Task: estimate the r2SCAN+rVV10 result for PbPo (Fm-3m, No. 225).
Answer: unit cell volume 290.6 Å³ and number of formula units Z 4

Task: estimate the r2SCAN+rVV10 result for Mo2AgLuO8 (P-3m1, No. 164).
Answer: unit cell volume 192.7 Å³ and number of atoms in the cell 12

Q: What does HSE06 give for PO2 (Fdd2)?
A: The unit cell volume (Z = 32) is 1549 Å³ and the volume per atom is 16.14 Å³.

Q: What does PBEsol give for Ga2MoTi3 (P4/mmm, No. 123)?
A: The unit cell volume (6 atoms) is 92.16 Å³.

Q: What does r2SCAN+U give for Ti9Li4O20 (I41/a, No. 88)?
A: The unit cell volume (Z = 4) is 1465 Å³ and the volume per atom is 11.10 Å³.

Task: estimate the PBEsol result for Ni (Im-3m, No. 229).
Answer: unit cell volume 20.99 Å³ and number of atoms in the cell 2

Task: estimate the PBE result for TlBOF2 (Pnma, No. 62).
Answer: unit cell volume (20 atoms) 312.8 Å³ and volume per atom 15.64 Å³

Q: What does PBE give for Sn2AuPd (P-3m1, No. 164)?
A: The unit cell volume (4 atoms) is 88.28 Å³ and the volume per atom is 22.07 Å³.